Task: estimate the MACE-MPA-0 (machine-learned potential) result for rhombohedral ordered Sn₀.₁₈₇₅Si₀.₃₁₂₅Ge₀.₅ (R3m).
Answer: second-order elastic constant C44 25.89 GPa, VRH Poisson's ratio 0.306 and Vickers hardness predicted by an empirical model 4.314 GPa

Task: estimate the r²SCAN result for Ni2PtSb (I4/mmm).
Answer: average volume per atom 14.2 Å³ per atom

Task: estimate the r2SCAN+rVV10 result for tetragonal Hf₅Te₄(100)/half-Heusler TaRuSb(110) (remark: this method failed a lab check: work of separation).
Answer: work per unit area to separate the interface into two free surfaces 1.94 J/m^2

Q: What does r²SCAN give for the (112) surface of LaNi2B2C (I4/mmm) (no spin)?
A: The surface energy per unit area is 1.31 J/m^2.

Task: estimate the r2SCAN with HSE06 band edges result for the diamond(110)/VRh₃ interface (remark: this method failed its lab check).
Answer: electron injection barrier 4.37 eV and hole injection barrier 0.92 eV

Q: What does r2SCAN+U+rVV10 shifted to the HSE06 gap give for Cs2Hg2NiBr8 (P-1)?
A: The RI (long-wavelength limit) is 1.93, the high-frequency dielectric constant is 3.73, the real refractive index (589 nm) is 2.00, the long-wavelength birefringence is 0.227, the birefringence at a wavelength of 589 nm is 0.267 and the optical absorption edge at 1 μm⁻¹ (direct transitions only) is 3.07 eV.

Task: estimate the r2SCAN+U result for rhombohedral V₄Mn₃GdO₁₂ (R3̄).
Answer: Curie point 328 K, magnetic transition temperature (MFA) 488 K, Curie-Weiss temperature θ_CW 269 K, magnon bandwidth W 225 meV, spin-wave stiffness constant D 88 meV Å² and magnetic exchange stiffness (A_ex) 4.6 pJ/m

Task: estimate the r²SCAN result for ZrCo3 (R-3m).
Answer: resistivity–mean free path product along the worst axis 17.4 ×10⁻¹⁶ Ω m² and current spin polarisation P 43 %

Task: estimate the r²SCAN result for orthorhombic BiSr₂O₄ (Pbam).
Answer: Fermi-level DOS including spin-orbit effects 0.29 per eV per atom

Q: What does r²SCAN give for orthorhombic Mo₅W₆Sc (Immm)?
A: The lightness in the CIE L*a*b* color space is 80, the CIELAB a* is 1, the b* value is 2 and the C* is 2.

Q: What does r2SCAN+U give for orthorhombic V₂O₃F (Cmcm)?
A: The energy separation between the spin-up and spin-down valence band maxima is 1.90 eV and the opposite-spin conduction band edge above the CBM is 1.22 eV.

Task: estimate the r2SCAN+rVV10 result for monoclinic NbSrCsS₄ (P2₁/m).
Answer: Nb–S nearest-neighbor distance 2.26 Å, Sr–S nearest-neighbor distance 3.03 Å and Cs–S nearest-neighbor distance 3.50 Å

Task: estimate the r²SCAN result for the (100) surface of GdSnO (P4/nmm) (ending in GdSnO over GdSnO).
Answer: vertical relaxation of surface gadolinium (negative towards the centre of the slab) -0.16 Å, vertical relaxation of surface tin (negative towards the centre of the slab) -0.43 Å and vertical relaxation of surface oxygen (negative towards the centre of the slab) 0.01 Å

Q: What does r2SCAN+rVV10 give for triclinic CdCON₂H₄Cl₂ (P1̄)?
A: The vibrational contribution to the free energy at 50 K is 169 meV per atom, the vibrational contribution to the free energy at 100 K is 166 meV per atom, the vibrational contribution to the free energy at 200 K is 155 meV per atom, the vibrational contribution to the free energy at 298 K is 138 meV per atom, the vibrational contribution to the free energy at 600 K is 59 meV per atom and the vibrational contribution to the free energy at 1000 K is -90 meV per atom.

Q: What does r2SCAN+rVV10 give for rhombohedral AlCdSbTe (R3m)?
A: The bulk modulus B is 49 GPa.

Q: What does r²SCAN give for the (110) surface of CsBaIrH6 (F-43m) (8.8 Å film)?
A: The surface EA is 1.40 eV.

Task: estimate the HSE result for hexagonal Ir₃EuB₂ (P6/mmm).
Answer: frequency of the lowest Γ-point optical mode (negative values denote imaginary frequencies) 96.89 cm-1

Task: estimate the r²SCAN result for tetragonal ZnRuHf₂ (P4/mmm).
Answer: λ_dip (reflectance) 400 nm and dip reflectivity R_dip 45 %

Task: estimate the r2SCAN+rVV10 result for tetragonal Ac₅RbTe₈ (I4̄).
Answer: energy above the hull (EAH) 0.0 meV per atom, cohesive energy of the solid 4.75 eV/atom, volumetric mass density 7.36 g/cc and formation energy per atom including spin-orbit coupling -1.881 eV/atom

Task: estimate the r2SCAN+rVV10 result for non-crystalline SiO₂/Ga₂O₃/In₂O₃-doped SnO₂ (12.2 mol% SiO₂, 7.8 mol% Ga₂O₃ and 3.3 mol% In₂O₃) (remark: a learned potential made the glass).
Answer: gravimetric density 5.989 g/cc, Young's modulus 123.687 GPa, cation coordination number (mean) 5.512, average bond distance 2.019 Å and E_form -1.897 eV/atom

Task: estimate the HSE result for trigonal RhTeBr (P3m1).
Answer: theoretical minimum vertical gap between the valence and conduction bands 2.04 eV, theoretical fundamental gap including spin–orbit effects 1.30 eV and theoretical lowest direct energy gap with spin–orbit effects 1.96 eV

Q: What does r2SCAN+rVV10 with HSE06 band edges give for Cmcm VB(010) on F-43m ScPdSb(110) (remark: this method failed a lab check: a barrier's change between two metals on one substrate)?
A: The electron injection barrier is 0.48 eV and the hole injection barrier is -0.08 eV.

Q: What does r²SCAN give for orthorhombic CuRhLaCa (Amm2)?
A: The 3d-projected local density of states at the Fermi level per eV per calcium atom is 0.40, the 5d-projected local density of states at the Fermi level per eV per lanthanum atom is 0.79, the 4f-projected local density of states at the Fermi level per eV per lanthanum atom is 0.086, the 4d-projected local density of states at the Fermi level per eV per rhodium atom is 0.28 and the 3d-projected local density of states at the Fermi level per eV per copper atom is 0.055.

Task: estimate the r²SCAN result for monoclinic CdAg₂SiSeS₃ (Cm).
Answer: ⟨ħω_LO⟩ 29 meV

Task: estimate the r2SCAN+SOC result for tetragonal TaGaMnO₆ (P4₂nm).
Answer: magnetocrystalline anisotropy energy per unit volume -0.16 MJ/m³ and MCA energy -0.091 meV per magnetic atom

Task: estimate the r2SCAN with HSE06 band edges result for V on Bi's site in rhombohedral AgBiSe2 (R-3m) (in the growth that favours it most).
Answer: formation energy in the +2 charge state with the Fermi level at the valence band maximum 1.32 eV, formation energy in the +1 charge state with the Fermi level at the valence band maximum 1.17 eV, formation energy in the 0 charge state with the Fermi level at the valence band maximum 0.87 eV and formation energy in the -1 charge state with the Fermi level at the valence band maximum 1.27 eV

Task: estimate the HSE result for tetragonal V₄W (I4/m).
Answer: D(E) averaged from about 0.2 eV below to about 0.2 eV above E_F 0.986 states/eV per atom

Q: What does r2SCAN+rVV10 give for orthorhombic CsGeB₃O₇ (Pna2₁)?
A: The cohesive energy (E_c) is 6.08 eV/atom.

Task: estimate the r2SCAN+U result for monoclinic MgTiO₄B (P2₁/c).
Answer: average volume per atom 9.9 Å³ per atom

Q: What does r²SCAN give for monoclinic VTiLiSe₄ (Cm)?
A: The formation energy is -1.21 eV/atom.

Q: What does r2SCAN with HSE06 band edges give for an Er dopant on a Ca site in triclinic CaSi₂O₅ (P1̄) (crystallographic site 2i, (x, y, z) = (0.32, 0.96, 0.32))?
A: The unpaired electron count excluding 4f shells at charge +1 is 0.00, the unpaired electron count excluding 4f shells at charge 0 is 1, the unpaired electron count excluding 4f shells at charge -1 is 0.00, the unpaired electron count excluding 4f shells at charge -2 is 1 and the unpaired electron count excluding 4f shells at charge -3 is 0.00.

Task: estimate the r²SCAN result for monoclinic Ag₅GdRa₂S₆ (C2/m).
Answer: theoretical band gap 1.75 eV